At the GGA-PBEsol level, monoclinic MoTiSi4 (C2/m) shows a unit cell volume of 333.8 Å³, a number of formula units Z of 4 and a volume per atom of 13.91 Å³. At the HSE level, tetragonal AlAuTe2 (I-42d) shows a conventional cell volume (16 atoms) of 479.8 Å³ and a volume per atom of 29.99 Å³. At the r²SCAN level, orthorhombic Pt3Rh3Ta2 (Pmmm) shows a cell volume V (8 atoms) of 119.8 Å³. At the r²SCAN level, cubic Rh7Cr (Fm-3m) shows a unit-cell volume of 437.4 Å³ and a number of atoms in the cell of 32. According to PET-MAD-S 1.6+D3(BJ) (machine-learned potential), monoclinic ordered Sb2Se1.5TeS0.5 (Cm) has a cell volume V (20 atoms) of 572.1 Å³ and a volume per atom of 28.60 Å³. According to SCAN, AgCs2SbCl6 double perovskite (Fm-3m) has a unit-cell volume of 1216 Å³ and a number of formula units Z of 4. According to GGA-PBE, CrFeAlSb (P21) has a unit cell volume (Z = 2) of 122.9 Å³. According to WC, monoclinic CuAl (Cm) has a cell volume of 158.6 Å³ and a number of formula units Z of 6.